formula  symmetry  theory  remark  result
BiCl3  Cmcm  r²SCAN+D4  -  cell volume V (Z = 4) 406.4 Å³
Pb5Si10C  P3m1  DFT-r2SCAN  -  cell volume V 393.0 Å³; number of atoms in the cell 16
1T-tantalum disulphide  -  PBE+D3(BJ)  -  cell volume V 55.48 Å³; number of atoms in the cell 3
Hf5ZrN8  R-3m  PET-OMat-S (machine-learned potential)  -  cell volume V (hexagonal axes) 561.2 Å³; number of atoms in the cell 42
CoPtP  F-43m  DFT-r2SCAN  -  cell volume V 161.8 Å³; number of formula units Z 4
MgCdSe2  P3m1  DFT-PBE  -  cell volume V (4 atoms) 113.4 Å³
cubic Laves phase LaAl2  Fd-3m  PBEsol+SOC  -  cell volume V 523.3 Å³; number of formula units Z 8; volume per atom 21.81 Å³
RbNa5As2  P-3m1  r²SCAN+rVV10  -  cell volume V 432.2 Å³; number of formula units Z 2; volume per atom 27.01 Å³
Ba2HfTaO6  Fm-3m  SevenNet-0 (machine-learned potential)  -  cell volume V 580.4 Å³; number of formula units Z 4
LiCu3  R-3m  DFT-r2SCAN  -  cell volume V (hexagonal axes, Z = 3) 138.4 Å³
Hg5Se4Te  Imm2  DFT-PBEsol  -  cell volume V 601.1 Å³; number of formula units Z 2
InBAsSb  Pmm2  PET-OMat-S (machine-learned potential)  -  cell volume V 93.39 Å³; number of formula units Z 1; volume per atom 23.35 Å³
FeCo2Si6  Immm  DFT-r2SCAN  -  cell volume V (Z = 2) 227.0 Å³
Ta4PdPt5  Amm2  MACE-MPA-0 (machine-learned potential)  -  cell volume V 326.6 Å³; number of atoms in the cell 20
TlSe-type TlInS2  I4/mcm  DFT-PBEsol  -  cell volume V (16 atoms) 396.4 Å³; volume per atom 24.78 Å³
NaCa6GdF16  P-6m2  DFT-r2SCAN  -  cell volume V 292.3 Å³; number of atoms in the cell 24
Ni2B (dinickel boride)  I4/mcm  DFT-r2SCAN  -  cell volume V 102.4 Å³; number of atoms in the cell 12
potassium blue bronze (K3Mo10O30)  -  rVV10  -  cell volume V 1232 Å³; number of atoms in the cell 86; volume per atom 14.32 Å³
PbSi5C4Ge2  P3m1  SevenNet-0 (machine-learned potential)  doubtful: it relaxed to a cell whose proportions differ from the given one's by over 8%  cell volume V 179.4 Å³; number of atoms in the cell 12
CdMn2GeO6  P-3m1  PET-OMat-S (machine-learned potential)  doubtful: it relaxed to a cell whose proportions differ from the given one's by over 8%  cell volume V (10 atoms) 118.5 Å³; volume per atom 11.85 Å³
rock-salt caesium iodide  -  DFT-PBEsol  -  cell volume V 446.7 Å³; number of formula units Z 4; volume per atom 55.84 Å³
SnWO5  P21/c  r²SCAN+rVV10  -  cell volume V 331.8 Å³; number of formula units Z 4; volume per atom 11.85 Å³
Ni3Be  P4/mmm  DFT-r2SCAN  -  cell volume V 38.44 Å³; number of formula units Z 1
WMoN2  P3m1  DFT-PBEsol  -  cell volume V 46.09 Å³; number of formula units Z 1